{"compound": "NiFe2Ta", "space_group": "P4/mmm, tetragonal", "method": "DFT-r2SCAN", "magnitude of the Ta spin magnetic moment with spin-orbit coupling [μ_B]": 0.49, "magnitude of the Fe spin magnetic moment with spin-orbit coupling [μ_B]": 2.02, "magnitude of the Ni spin magnetic moment with spin-orbit coupling [μ_B]": 0.15, "total spin magnetic moment with spin-orbit coupling [μB per formula unit]": 2.91}
{"compound": "TiNbI6", "space_group": "C2/m", "method": "r²SCAN+U+rVV10", "magnitude of the Nb spin magnetic moment with spin-orbit coupling [μ_B]": 1.27, "total spin magnetic moment with spin-orbit coupling [μB per formula unit]": 1.99}
{"compound": "U3PaK3S8", "space_group": "R-3m, rhombohedral", "method": "r²SCAN+rVV10", "magnitude of the Pa spin magnetic moment with spin-orbit coupling [μ_B]": 0.81, "magnitude of the U spin magnetic moment with spin-orbit coupling [μ_B]": 2.36, "total spin magnetic moment with spin-orbit coupling [μB per formula unit]": 9.57}
{"compound": "Li3CmSb2", "space_group": "P-3m1, trigonal", "method": "DFT-r2SCAN", "magnitude of the Cm spin magnetic moment with spin-orbit coupling [μ_B]": 6.75, "total spin magnetic moment with spin-orbit coupling [μB per formula unit]": 6.84}
{"compound": "K2HgF5", "space_group": "C2/c", "method": "DFT-r2SCAN", "magnitude of the Hg spin magnetic moment with spin-orbit coupling [μ_B]": 0.34}
{"compound": "UGdEu2O6", "space_group": "Fm-3m, cubic", "method": "r²SCAN+U", "magnitude of the Eu spin magnetic moment with spin-orbit coupling [μ_B]": 6.90, "magnitude of the Gd spin magnetic moment with spin-orbit coupling [μ_B]": 6.78, "magnitude of the U spin magnetic moment with spin-orbit coupling [μ_B]": 0.80, "total spin magnetic moment with spin-orbit coupling [μB per formula unit]": 19.97}
{"compound": "IrNiSrSi2", "space_group": "I-4m2, tetragonal", "method": "DFT-r2SCAN", "magnitude of the Ni spin magnetic moment with spin-orbit coupling [μ_B]": 0.19}
{"compound": "Tl2EuP2S7", "space_group": "P-1", "method": "r²SCAN+rVV10", "magnitude of the Eu spin magnetic moment with spin-orbit coupling [μ_B]": 6.38, "total spin magnetic moment with spin-orbit coupling [μB per formula unit]": 5.98}